* Ba₂AmTaO₆ in R3̄: DFT-r2SCAN magnetization M 0.6 μB per atom
* CuAu-ordered GaAs₀.₅P₀.₅ in P4̄m2: DFT-r2SCAN Kurtz–Perry effective second-harmonic generation coefficient d_KP 54.7 pm/V, maximum SHG coefficient d for parallel pump and harmonic polarizations 74.7 pm/V, Miller δ 0.068 pm/V
* ordered Rb₀.₈K₀.₂F in I4/m: DFT-r2SCAN VB1–VB2 splitting 0.00 eV
* V₂Zn₃ in I4/mmm: DFT-r2SCAN density of electronic states at ε_F 0.36 per eV per atom
* MoPO4 in Cmcm: DFT-HSE06 calculated VBM–CBM gap 3.2 eV
* TiRu₅Ga₄ in P4/mmm: DFT-r2SCAN interband part of Im ε(ω) at a photon energy of 0.5 eV 56, interband part of Im ε(ω) at a photon energy of 0.75 eV 24, interband part of Im ε(ω) at a photon energy of 1 eV 11, interband part of Im ε(ω) at a photon energy of 1.25 eV 7.4, interband part of Im ε(ω) at a photon energy of 1.5 eV 6.7, interband part of Im ε(ω) at a photon energy of 2 eV 10
* AuIn in Pnma: DFT-r2SCAN DOS at E_F with SOC 0.28 per eV per atom
* Y₄RuNi₃ in I4/mmm, (001) in-plane biaxial strain of +1.5%, no out-of-plane cell relaxation: DFT-HSE06 mean density of states in a window of roughly ±0.4 eV centred on E_F 0.499 states/eV per atom